When triclinic C₅H₆Cl₂GaN in P-1, No. 2 is calculated with r2SCAN+rVV10, the ΔE_hull is 180 meV per atom, the E_coh per atom is 4.50 eV atom⁻¹ and the crystal density is 1.94 g/cm³.